First-principles data

Task: estimate the r2SCAN+rVV10 result for C24H34N4NiS4 [P-1].
Answer: volume 9.7 Å³/atom

Q: What does r2SCAN+rVV10 with HSE06 band edges give for a Cd self-interstitial in ordered Mg0.25Cd0.75Se [P-43m] (remark: further charges may be stable)?
A: The transition level above valence band (+2/+1) is 1.94 eV, the transition level below conduction band (+2/+1) is 0.10 eV, the transition level above valence band (+1/0) is 2.01 eV and the transition level below conduction band (+1/0) is 0.02 eV.

Q: What does r2SCAN+rVV10 give for La2TeS2 [P-3m1]?
A: The mean Bader charge (La) is 1.88 e, the mean Bader charge (Te) is -1.24 e and the mean Bader charge (S) is -1.26 e.

Task: estimate the HSE06 with spin–orbit coupling result for conduction-band electrons in orthorhombic PbCsBr3 [Pnma].
Answer: Seebeck coefficient at 600 K (doping 1e+18 per cm³) -622 μV/K, Seebeck coefficient at 600 K (doping 1e+19 per cm³) -424 μV/K, Seebeck coefficient at 600 K (doping 1e+20 per cm³) -228 μV/K and Seebeck coefficient at 600 K (doping 1e+21 per cm³) -62 μV/K

Q: What does r2SCAN+SOC give for a neutral missing Rh atom in Ga2RhRu [P4/mmm] (pure-element reservoirs, 32-atom supercell) (remark: doubtful: it includes the strain energy of another functional's geometry)?
A: The formation energy is 1.52 eV.

Task: estimate the r2SCAN result for AlGa3Mg3 [C2/m].
Answer: formation energy -0.11 eV/atom

Task: estimate the r2SCAN result for Bi2TeO6 [P2_1/c].
Answer: static dielectric constant 14.1
When Bi2TeO6 (phase not stated) is measured, the static permittivity is 56 (ceramic, sintered in oxygen, microwave frequency).

Q: What does r2SCAN with spin–orbit coupling give for AlScO3 [R-3]?
A: The valence spin splitting is 0.00 meV, the valence spin splitting coefficient α is 0.00 eV Å, the conduction spin splitting is 0.00 meV and the conduction spin splitting coefficient α is 0.00 eV Å.

Q: What does mBEEF give for the Rb2TeCl6 (101) surface [I4/m] (film thickness 5.9 Å)?
A: The surface ionization energy is 6.67 eV.

Q: What does r2SCAN+rVV10 give for C14H16N4O4Sn [P-1]?
A: The field gradient Vzz (Sn) is -54.0 ×10²¹ V/m² and the field gradient's asymmetry (Sn) is 0.21.

Task: estimate the r2SCAN result for the (110) surface of LiSr3IrO6 [C2/c] (ending in O over LiSr, from the bulk band edges).
Answer: surface electron affinity 3.44 eV

Q: What does r2SCAN+rVV10 give for AgErFr2Br6 [Fm-3m]?
A: The electron effective mass is 0.29 m_e.

Task: estimate the r2SCAN result for BaMg2Ag4Zn [R-3m] (remark: metallic, and in good metals electrons carry most of the heat).
Answer: bulk over shear modulus 4.05, longitudinal sound speed 3.16 km/s, transverse sound speed 1.36 km/s, mean sound speed 1.54 km/s, Debye temperature 162 K and minimum lattice thermal conductivity 0.41 W/(m K)

Task: estimate the r2SCAN result for Os2Ta3 [I4/mmm].
Answer: volume 16.4 Å³/atom

Task: estimate the r2SCAN result for the Ti2Ba3S7 (101) surface [I4/mmm] (terminated by a half-occupied layer of S over TiS, S and Ba, from the bulk band edges).
Answer: surface electron affinity 5.26 eV

Task: estimate the r2SCAN result for MgPb2SSe2 [Imm2] (uniaxial [100] strain of +0.75%).
Answer: longest distance from S to its first shell of neighbours 3.104 Å and mean transverse strain -0.210 %

Task: estimate the r2SCAN result for ZnPt6Ni8 [P-1].
Answer: nearest neighbours (Ni–Pt) 2.54 Å and nearest neighbours (Pt–Zn) 2.59 Å

Q: What does r2SCAN give for AlZn2AgO4 [I-42m] (for T = 300 K)?
A: The cubic forces at classical thermal displacements percent of harmonic is 20, the four phonon percent of heat carrying phonons scattering is 23 and the tunnelling percent of conductivity is 5.

Q: What does r2SCAN+rVV10 give for CrCuBaTe3 [P2_1/m] (for T = 600 K)?
A: The lattice thermal conductivity (a) is 0.63 W/(m K), the lattice thermal conductivity (b) is 1.4 W/(m K) and the lattice thermal conductivity (c) is 0.71 W/(m K).

Q: What does r2SCAN give for La6Ge2Si [Immm]?
A: The plasma frequency is 1.29 eV, the rms Fermi velocity is 1.67 ×10⁵ m/s, the resistivity times mean free path is 54.9 ×10⁻¹⁶ Ω m², the lowest plasma frequency is 1.17 eV, the highest plasma frequency is 1.39 eV and the resistivity times mean free path along best axis is 48.4 ×10⁻¹⁶ Ω m².

Task: estimate the r2SCAN result for CuRh3Ti2 [P-3m1].
Answer: density 9.31 g/cm³, energy above competing phases -18 meV/atom, cohesive energy 5.64 eV/atom and states at Fermi level 0.23 per eV per atom

Task: estimate the r2SCAN result for AuTi3H3 [Pm-3n].
Answer: field gradient Vzz (Ti) -4.79 ×10²¹ V/m², field gradient's asymmetry (Ti) 0.00, quadrupole coupling size (Ti) 28.6 MHz, highest NQR line (Ti) 6.13 MHz, field gradient Vzz (Au) 0.00 ×10²¹ V/m² and field gradient Vzz (H) 0.33 ×10²¹ V/m²

Task: estimate the r2SCAN+rVV10 result for C2H5N4Cl [P2_1].
Answer: electron density of states mass 7.9 m_e, effective density of conduction states at 300 K 5.6e+20 per cm³, distance to the next conduction band 0.00 eV, hole mass 8.5 m_e, hole density of states mass 15 m_e and effective density of valence states at 300 K 1.5e+21 per cm³

Task: estimate the r2SCAN result for Co3Si5 [P-6m2].
Answer: density 5.16 g/cm³, energy above competing phases 180 meV/atom, cohesive energy 4.93 eV/atom and states at Fermi level 0.43 per eV per atom

Task: estimate the r2SCAN+rVV10 result for C12H8B2I2 [C2/m].
Answer: mean Bader basin volume (C) 12.0 Å³, mean Bader basin volume (H) 6.7 Å³, mean Bader basin volume (B) 4.5 Å³ and mean Bader basin volume (I) 45.7 Å³

Task: estimate the r2SCAN result for B1 ZnO.
Answer: density 6.96 g/cm³ and cohesive energy 3.69 eV/atom
Measurements on it find a density of 6.91 g/cm³ (rock salt). Measurements on ZnO (P63mc) find a cohesive energy of 174 kcal/mol, or 3.77 eV per atom (four-coordinate structure).

Q: What does r2SCAN give for Lu2CuS2O14Te2 [P-1] (for T = 300 K)?
A: The lattice thermal conductivity within one 100 nm grain (a) is 2.2 W/(m K), the lattice thermal conductivity within one 100 nm grain (b) is 1.2 W/(m K) and the lattice thermal conductivity within one 100 nm grain (c) is 1.2 W/(m K).

Q: What does r2SCAN give for Sr3ScRu2O9 [P-3m1]?
A: The log moment slope with log volume is 0.16 and the hydrostatic bulk modulus is 174 GPa.

Task: estimate the PBEsol result for RbAsF4 [C2].
Answer: static dielectric constant 6.8

Task: estimate the r2SCAN with HSE06 band edges result for an Ag self-interstitial in Ag2CO3 [P2_1/m] (remark: further charges may be stable).
Answer: transition level above valence band (+1/-1) 1.43 eV and transition level below conduction band (+1/-1) 0.45 eV

Task: estimate the r2SCAN result for Ga4Ir5W [P4/mmm].
Answer: absorption of a small sphere in water (400 to 700 nm) 15 μm²/μm³ and absorption of a small sphere in water (700 to 1350 nm) 5.2 μm²/μm³

Task: estimate the r2SCAN+rVV10 with HSE06 band edges result for the rhombohedral RbLuSe2(0001)/tetragonal Ba2HfS4(001) interface.
Answer: valence offset (film less substrate) 1.81 eV and conduction offset (film less substrate) 2.84 eV